We ran r²SCAN on Sc3AsP (space group Pmmn) and found that its net spin moment is 0.00 Bohr magnetons per atom.
When Fe2Rh (space group Fd-3m) is calculated with rSCAN, the net spin moment is 2.15 Bohr magnetons per atom.
We ran r²SCAN on In2Sn3S7 (space group P21/m) and found that its net spin moment is 0.00 Bohr magnetons per atom.
When LaAl4Si3 (space group P-3m1) is calculated with r²SCAN, the net spin moment is 0.00 Bohr magnetons per atom.
We ran r2SCAN+rVV10 on CsRhNpS3 (space group P21/m) and found that its net spin moment is 0.00 Bohr magnetons per atom.
When ScNi2TaO6 (space group R3) is calculated with HSE06, the net spin moment is 0.00 Bohr magnetons per atom.
When Ba3Sn2O7 (space group I4/mmm) is calculated with HSE06, the net spin moment is 0.00 Bohr magnetons per atom.
We ran r2SCAN+rVV10 on Cs3LiU2Te6 (space group C2/m) and found that its net spin moment is 0.33 Bohr magnetons per atom.
We ran HSE06 on FePtNi14 (space group Amm2) ((100) plane strained biaxially by -2.25%) and found that its net spin moment is 0.93 Bohr magnetons per atom.
When MnGeO2 (space group P21) is calculated with r2SCAN+U+rVV10, the net spin moment is 0.00 Bohr magnetons per atom.
When SrCuO6I (space group P312) (+1.5% uniaxial strain along [1-100], other dimensions held) is calculated with PBEsol+SOC, the net spin moment is 0.22 Bohr magnetons per atom.
When hexagonal ZrO (space group P-62m) is calculated with LDA, the net spin moment is 0.00 Bohr magnetons per atom.
When WMoCo8Al2 (space group P3m1) is calculated with HISS, the net spin moment is 1.25 Bohr magnetons per atom.
We ran r²SCAN on Ba3Ag2Ge4 (space group C2/m) and found that its net spin moment is 0.04 Bohr magnetons per atom.
When copper manganite (CuMn2O4) (space group Fd-3m) (up-up-down-down antiferromagnetic order) is calculated with SOGGA11, the net spin moment is 0.00 Bohr magnetons per atom.
We ran r²SCAN on NbCrCo (space group Imma) and found that its net spin moment is 0.00 Bohr magnetons per atom.
When Mn2Ni (space group Pnma) is calculated with r²SCAN, the net spin moment is 0.00 Bohr magnetons per atom.
We ran PBEsol on Fe3Co4Ga (space group P4/mmm) and found that its net spin moment is 1.76 Bohr magnetons per atom.
When Ba4FeTaO8 (space group Cmmm) is calculated with r2SCAN+U, the net spin moment is 0.00 Bohr magnetons per atom.
We ran r²SCAN on Sc6TiIn5 (space group Cmmm) and found that its net spin moment is 0.30 Bohr magnetons per atom.
We ran r2SCAN+rVV10 on C28H46Mn (space group P-1) and found that its net spin moment is 0.01 Bohr magnetons per atom.
We ran r²SCAN on VNi3Pd12 (space group P4/mmm) and found that its net spin moment is 0.27 Bohr magnetons per atom.
When Mn3CrO8 (space group P63mc) is calculated with r2SCAN+U, the net spin moment is 0.92 Bohr magnetons per atom.
When GaCr4S8 (space group F-43m) is calculated with r²SCAN, the net spin moment is 0.85 Bohr magnetons per atom.